formula & space group & case & method & E$_{CBM}$ − E$_{SS}$ (lowest unoccupied surface state) [eV] & isotropic part of the surface stress tensor (positive for tension) [N/m] \\
\hline
chalcopyrite BeSiAs$_{2}$ & - & (001) surface plane, top layer a half-occupied layer of As, then BeSi & r²SCAN & 0.66 & 1.0 \\
monoclinic LaV(PO$_{4}$)$_{2}$ & C2 & (100) surface plane, top layer O, then O & r²SCAN+U & 0.16 & 1.5 \\
Sr2CuTeO6 & I4/m & (001) surface, ending in half a plane of Sr over O & r²SCAN & 0.17 & -0.7 \\
monoclinic Na$_{2}$BeGeO$_{4}$ & P2$_{1}$/c & (10-2) surface plane, top layer Na, then O & r²SCAN & 0.12 & 0.3 \\
monoclinic MgSiAsP & Cc & (010) surface plane, top layer As, then Mg & r²SCAN & 0.35 & 1.0 \\
tetragonal Rb$_{2}$MnCl$_{4}$ & I4/mmm & (101) surface plane, top layer a half-occupied layer of Cl, then Rb & r²SCAN+U+rVV10 & 0.18 & 0.0 \\
rhombohedral K$_{2}$Sn$_{2}$O$_{3}$ & - & (01-15) surface plane, top layer a half-occupied layer of KO, then Sn & r²SCAN & 1.05 & 0.1 \\
zinc-blende GaSb & F-43m & (100) surface plane, top layer a half-occupied layer of Ga, then Sb & r²SCAN+rVV10 & 0.25 & 0.3 \\